Simulation summary

Calculations on BaBiBS$_4$ (space group C2/m) with r²SCAN yield a hull distance of 0.0 meV/atom, a cohesive energy of 4.30 eV/atom, a mass density of 4.50 g/cm^3 and a formation energy with SOC of -1.070 eV/atom.
Calculations on Fr$_3$AlF$_6$ (space group Fm-3m) with r²SCAN yield a hull distance of 0.0 meV/atom, a mass density of 6.40 g/cm^3 and a formation energy with SOC of -3.352 eV/atom.
With r2SCAN+U, we obtain for SrCoRuO5 (space group C2/c) a hull distance of 37 meV/atom and a mass density of 5.29 g/cm^3.
Calculations on CaLa$_2$RuO$_6$ (space group P2$_1$/c) with r²SCAN yield a hull distance of 8 meV/atom, a cohesive energy of 6.23 eV/atom and a mass density of 6.25 g/cm^3.
Calculations on MgZnF$_4$ (space group C2/m) with r2SCAN+rVV10 yield a hull distance of 122 meV/atom, a cohesive energy of 4.30 eV/atom and a mass density of 3.92 g/cm^3.
Calculations on CsAgTe (space group P-6m2) with r2SCAN+rVV10 yield a hull distance of 0.0 meV/atom, a cohesive energy of 2.92 eV/atom, a mass density of 5.57 g/cm^3 and a formation energy with SOC of -0.766 eV/atom.
Calculations on C$_8$H$_8$N$_2$O$_4$S$_2$ (space group P2$_1$/c) with r2SCAN+rVV10 yield a hull distance of 242 meV/atom, a cohesive energy of 4.81 eV/atom and a mass density of 1.71 g/cm^3.
Calculations on Li$_2$TaNbO$_6$ (space group R3) with r²SCAN yield a hull distance of 2 meV/atom, a cohesive energy of 6.33 eV/atom, a mass density of 6.05 g/cm^3 and a formation energy with SOC of -2.868 eV/atom.